Calculated properties

r2SCAN gives orthorhombic NiGaS2 (space group I212121) (calculated at 300 K) a cubic-to-harmonic force ratio in percent at classical thermal displacements of 21, a % of heat-carrying phonon scattering from 4ph processes of 13 and a coherences' conductivity κ_C as a percentage of total lattice thermal conductivity of 3.
PET-OMAD-S (machine-learned potential) gives Rb2NaP (space group P63/mmc) a lowest zone-centre optic mode frequency (negative when imaginary) of 53.01 cm-1.
r2SCAN gives ScRhIrAl (space group F-43m) an ε_2 at 3 eV excluding the intraband (Drude) term of 9.1 and an ε_2 at 5 eV excluding the intraband (Drude) term of 17.
r2SCAN predicts that K5Pr4Si4O16F (space group I-4) has a specific heat capacity at constant volume c_V (T = 298 K) of 0.491 J/g·K.
r2SCAN+rVV10 with HSE06 band edges gives a Si2CN4(100) [Aea2]/PbTe(100) [Fm-3m] heterostructure a valence band lineup (film measured from the substrate) of -1.81 eV and a conduction band lineup (film measured from the substrate) of 3.58 eV.
r2SCAN+rVV10 gives trigonal RbCaBiBr6 (space group P312) a formation energy relative to the convex hull of 17 meV/atom, an atomisation energy per atom of 3.19 eV/atom, a ρ of 3.95 g/cm³ and a DFT+SOC formation energy of -1.536 eV/atom.
r2SCAN+D3(BJ) predicts that rhombohedral Hf3SSe5 (space group R3) has a mean atomic volume of 24.8 A^3/atom.
r2SCAN+SOC gives orthorhombic WZnAl2 (space group Fmmm) a mean atomic volume of 14.6 A^3/atom.